Formula  Symmetry  Case  Functional  Remark  Result
Ge3S4Te2  P-3m1  -  r²SCAN+rVV10  -  lowest optical-branch frequency at the BZ center (negative for an imaginary mode) 15.54 cm-1
Cs2TlVSe4  I-42m  -2.25% uniaxial strain along [110]  PBEsol  -  lowest optical-branch frequency at the BZ center (negative for an imaginary mode) 31.82 cm-1
I4/mcm Ba3SiO5(112)/R-3 ZnTiO3(10-14) junction  -  -  r²SCAN+rVV10  -  interfacial work of separation 0.727 J m⁻²; minimum interfacial distance 1.82 Å; interface dipole potential -1.84 eV
Ti2Ni2RhPtAl2  P-4m2  -  r2SCAN  -  nearest-neighbour Ti–Ni distance 2.59 Å; nearest-neighbour Ti–Rh distance 2.59 Å; nearest-neighbour Ni–Al distance 2.60 Å; nearest-neighbour Pt–Al distance 2.62 Å
Zr0.64Al0.17Sr0.14La0.05O0.912N0.559 glass  -  -  r²SCAN+rVV10  a learned potential made the glass  vibrational specific heat (harmonic, T = 100 K) 0.181 J/g·K; vibrational specific heat (harmonic, T = 150 K) 0.275 J/g·K; vibrational specific heat (harmonic, T = 200 K) 0.349 J/g·K; vibrational specific heat (harmonic, T = 250 K) 0.404 J/g·K; vibrational specific heat (harmonic, T = 300 K) 0.445 J/g·K; vibrational specific heat (harmonic, T = 400 K) 0.496 J/g·K
Cs3KCdCl6  R-3c  -  r²SCAN+rVV10 shifted to the HSE06 gap  -  zero-frequency electronic refractive index 1.65; ε∞ 2.72; index of refraction at 589 nm 1.67; birefringence Δn at long wavelengths 0.005; optical anisotropy Δn (589 nm) 0.005; Abbe no. 45
Mo3MnAl2C2(11-20) surface  P3m1  4.4 Å film  PBEsol  -  N(E) within ~0.2 eV of EF 0.801 states/eV per atom; spin polarization around the Fermi energy -13.44 %; largest atomic spin magnetic moment 2.384 μB
HgTl2In  Cmmm  -  r2SCAN  -  magnetic moment 0.00 μB/atom
HfZrCS  R3m  -  SevenNet-0 (machine-learned potential)  without LO-TO splitting  highest phonon wavenumber at q = 0 (without LO–TO splitting) 445 cm-1
4H-elemental silver  -  -2.4% uniaxial strain along [11-20]  r2SCAN  -  lowest optical-branch frequency at the BZ center (negative for an imaginary mode) 45.84 cm-1
Ta2MoWSi2C6  Cm  -1.2% biaxial strain in the (001) plane  PBEsol  -  atomic volume 12.1 Å^3/atom
C6H7NO5  P-1  -  r²SCAN+rVV10  -  calculated minimum direct band gap 3.20 eV
CaMgSi2O6 (calcium magnesium metasilicate)  C2/c  N_O defect, site 8f at 0.15 0.49 0.43  r²SCAN with HSE06 band edges  -  ZPL of the conduction-band-to-defect transition (initial charge state 0) 3.65 eV; dFC (electron capture, initial charge state 0) 1.41 eV; average vibrational quantum for electron capture by a centre of charge 0 84 meV; lower bound on the HR factor for electron capture at charge 0 16.7; classical barrier height Eb for radiationless electron capture at defect charge 0 0.89 eV; luminescence peak if a centre of charge 0 captures an electron radiatively 2.24 eV
Nb6NiAl2  P-62m  -  r2SCAN  -  atomic volume 17.0 Å^3/atom
Cd2Zn5Se7  R3m  -  PBEsol  -  elastic constant C13 38.54 GPa; elastic constant C33 112.7 GPa; elastic constant C44 19.47 GPa; VRH Poisson's ratio 0.328; isotropic aggregate VP 4.066 km s⁻¹; isotropic aggregate VS 2.055 km s⁻¹
Ba2Pd2Ag  C2/c  -  r2SCAN  -  ρλ product along the least favorable axis 54.4 ×10⁻¹⁶ Ω m²